Computed values

r2SCAN meta-GGA predicts that Ca$_{5}$MgIn$_{4}$ in No. 123 has a volume of 28.8 Å³ per atom.
r2SCAN meta-GGA predicts that fluorite-type PtSn$_{2}$ has a highest phonon energy of 22 meV.
r2SCAN+rVV10 gives C$_{6}$H$_{4}$Br$_{2}$S in No. 14 an energy above hull of 248 meV/atom, a cohesive energy of 4.63 eV/atom and a density of 2.46 g/cm³.
r2SCAN meta-GGA gives SbO(AsO$_{4}$) in No. 15 (evaluated at temperature T = 300 K) a frequency below which heat is carried (50%) of 62 cm-1 and a frequency below which heat is carried (90%) of 156 cm-1.
r2SCAN meta-GGA gives BaCaPt8B2 in P6/mmm a shear modulus of 50.5 GPa, a Young's modulus of 138 GPa, a Poisson ratio of 0.37, a density of 14.6 g/cm³, a hydrostatic bulk modulus of 170 GPa and a universal anisotropy index of 0.40.
r2SCAN+rVV10 predicts that Sr2SnBi2 in P4/mbm has a plasma frequency of 4.00 eV, a rms Fermi velocity of 6.15 ×10⁵ m/s, a resistivity times mean free path of 21.0 ×10⁻¹⁶ Ω m², a lowest plasma frequency of 3.55 eV, a highest plasma frequency of 4.21 eV and a resistivity times mean free path along best axis of 19.1 ×10⁻¹⁶ Ω m².
r2SCAN meta-GGA gives delafossite-type copper tantalum nitride an electron density of states mass of 1.5 m_e, an effective density of conduction states at 300 K of 4.6e+19 per cm³, a distance to the next conduction band of 2.44 eV, a hole mass of 0.40 m_e, a hole density of states mass of 0.63 m_e and an effective density of valence states at 300 K of 1.3e+19 per cm³.
r2SCAN meta-GGA predicts that Li$_{2}$MgZrO$_{4}$ in No. 119 has an energy above hull of 15 meV/atom, a cohesive energy of 5.69 eV/atom and a density of 4.05 g/cm³.
r2SCAN+U+rVV10 gives HgWCl$_{6}$ in No. 12 a field gradient Vzz (W) of 43.3 ×10²¹ V/m².
r2SCAN meta-GGA predicts that a C–Si defect pair (CO–SiGa) in beta-gallium sesquioxide in No. 12 has a lowest energy found relative to the nearest pair (charge -1, 3.4 Å apart) of 0.02 eV, a lowest energy found relative to the nearest pair (charge -1, 3.57 Å apart) of 0.16 eV, a lowest energy found relative to the nearest pair (charge -1, 4.23 Å apart) of 0.00 eV, a lowest energy found relative to the nearest pair (charge -1, 4.34 Å apart) of -0.04 eV and a lowest energy found relative to the nearest pair (charge -1, 4.41 Å apart) of 0.17 eV.
r2SCAN meta-GGA gives GaHf$_{3}$N$_{5}$ in No. 44 a density of 9.95 g/cm³ and a cohesive energy of 6.62 eV/atom.
r2SCAN meta-GGA predicts that LaIrSi$_{2}$ in No. 63 has an interband ε2 (3 eV) of 11 and an interband ε2 (5 eV) of 9.4.